DFT results

formula; symmetry; system; method; remark; result; expt.
amorphous Ge32Te50Se13S5; -; -; r2SCAN+rVV10; a learned potential made the glass; "mean Born effective charge of germanium 2.23 e; mean Born effective charge of sulfur -2.12 e; mean Born effective charge of selenium -1.82 e; mean Born effective charge of tellurium -0.74 e"; -
C12H16NiS8; P1, #1; -; r2SCAN+rVV10; -; energy offset between the first and second valence bands 0.68 eV; -
La4Cu3Ag; Pmm2, #25; -; r2SCAN meta-GGA; -; bulk modulus 49 GPa; -
Ba2AuAs; Fm-3m, #225; -; r2SCAN meta-GGA; -; "shear modulus μ 22 GPa; Young's modulus (Y) 56 GPa"; -
Li4FeSiO6; C2; -; r2SCAN+U; -; "minimum Si–O interatomic distance 1.79 Å; minimum Fe–O interatomic distance 1.87 Å; minimum Li–O interatomic distance 1.98 Å"; -
La2Ni4GeSb3(112) slab; P4mm, #99; -; r2SCAN meta-GGA; on the NiGe side of (112), with the saddle 0.31 eV below the gas; activation barrier Ea for dissociative adsorption of H2O(g) calculated with the r2SCAN functional 0.00 eV; -
Ta2VFe3; P63/mmc; -; r2SCAN meta-GGA; -; "shear modulus μ 105 GPa; Young's modulus (Y) 268 GPa; negative ratio of transverse to axial strain 0.28; density ρ 11.7 g/cm3; bulk modulus (K) 205 GPa; A^U 0.14"; -
Cs3LiCr2Cl9; C2/m, #12; -; r2SCAN+U+rVV10 shifted to the HSE06 gap; -; "computed optical absorption onset relative to Eg 0.02 eV; energy at which direct absorption first reaches 10 per micrometre 0.70 eV; direct contribution to the absorption coefficient at 589 nm 1.1 per μm; photovoltaic efficiency limit of a 0.5 μm film from direct optical transitions 15.3 %"; -
CuCmS2; P2_1/c, #14; -; r2SCAN meta-GGA; -; "hole effective mass at 6° from [101] 0.36 m₀; hole effective mass at 9° from [10−1] 1.3 m₀; effective hole mass parallel to b 2.0 m₀"; -
In3AsSe6; P-1, #2; -; the study of doping limits (r2SCAN+rVV10, against HSE06's band edges); -; n-type Fermi-level pinning position below the conduction band edge 0.26 eV; -
CaPd6Si4; P-6m2, #187; -; r2SCAN meta-GGA; -; "average Bader volume of Ca 12.6 Å3; average Bader volume of Pd 17.3 Å3; average Bader volume of Si 13.0 Å3"; -
Cu2MgHfTe4; P-42m; -; r2SCAN+rVV10; -; mean atomic volume 29.3 Å³ per atom; -
Nb3Ga2; P4/mbm, #127; -; r2SCAN meta-GGA; -; "closest Ga–Ga contact distance 2.45 Å; minimum Nb–Ga interatomic distance 2.62 Å"; -
Cu3FeS4; P-43m, #215; -; r2SCAN meta-GGA; -; "shear modulus μ 23.2 GPa; Young's modulus (Y) 59.1 GPa; negative ratio of transverse to axial strain 0.27; density ρ 4.12 g/cm3; bulk modulus (K) 43.8 GPa; A^U 0.11"; Cu3FeS4 (idaite): density 4.2 g/cm³ (specific gravity)
PdSeO3; C2/m; -; r2SCAN+SOC; The undoped crystal's own electrons and holes change the coefficient by 10 μV/K or more up to 10¹⁸ per cm³ at 600 K and up to 10¹⁹ at 900 K, and the second set's often at heavier doping and lower temperature too. Those values, of which some even have their sign reversed, hang on the gap, and on giving electrons and holes the same relaxation time. r2SCAN usually makes a gap too narrow. HSE06 gives these bands a gap of 2.18 eV; "thermoelectric power of the undoped crystal at 600 K -194 μV K⁻¹; thermoelectric power of the undoped crystal at 900 K -137 μV K⁻¹"; -
HfZrSi2O8; I-4m2, #119; 300 K; r2SCAN meta-GGA; -; "median mean free path of heat-carrying phonons 71 nm; median group velocity of heat-carrying phonons 3.9 km s⁻¹; median τph (heat carriers) 16 ps"; -